Simulation summary

Within r2SCAN, NbSiC2 (P3m1) is found to have a unit cell volume (8 atoms) of 97.98 Å³.
ZrTaVSi6 (P2) was studied in PBEsol, where its unit cell volume equals 130.2 Å³ and its number of formula units Z equals 1.
Within SevenNet-l3i5 (machine-learned potential), ordered In0.5Al0.5N (P3m1) is found to have a unit cell volume (4 atoms) of 53.19 Å³ and a volume per atom of 13.30 Å³.
AlIn3NP2As (Pm) was studied in GFN1-xTB (tight binding), where its unit cell volume (Z = 1) equals 177.8 Å³.
CaMg15Cd8Te8Se16 (P1) was studied in HSEsol, where its unit cell volume (48 atoms) equals 1387 Å³.
Within r2SCAN, La3RuSn (Pm) is found to have a unit cell volume of 306.4 Å³ and a number of atoms in the cell of 10.
Within r2SCAN, NiMnS2 (P3m1) is found to have a unit cell volume (12 atoms) of 191.8 Å³.
Within PET-OMat-S (machine-learned potential), ordered NbAs0.5P0.5 (Imm2) is found to have a unit cell volume of 136.1 Å³, a number of atoms in the cell of 8 and a volume per atom of 17.02 Å³.
HfNb2TiO8 (Cmm2) was studied in SevenNet-l3i5 (machine-learned potential), where its unit cell volume (24 atoms) equals 289.3 Å³.
YFeGe2O7 (C2/m) was studied in r2SCAN+U, where its unit cell volume equals 545.2 Å³ and its number of formula units Z equals 4.
Within r2SCAN+rVV10, Ta4O5 (Cmmm) is found to have a unit cell volume (18 atoms) of 218.2 Å³.
Within MACE-MPA-0 (machine-learned potential), defect stannite zinc indium selenide is found to have a unit cell volume (Z = 2) of 403.8 Å³.
Within r2SCAN, Tl3ScF6 (P2_1/c) is found to have a unit cell volume of 382.2 Å³ and a number of atoms in the cell of 20.
HfSi5C6 (R3) was studied in GFN1-xTB (tight binding), where its unit cell volume (hexagonal axes, Z = 3) equals 433.6 Å³ and its volume per atom equals 12.04 Å³.
Within PET-MAD-S 1.6 (machine-learned potential), AlB2 (P6/mmm) is found to have a unit cell volume (Z = 1) of 25.10 Å³ and a volume per atom of 8.366 Å³.
Within PBEsol, GaAl2N3 (C222) is found to have a unit cell volume (Z = 4) of 258.4 Å³ and a volume per atom of 10.77 Å³.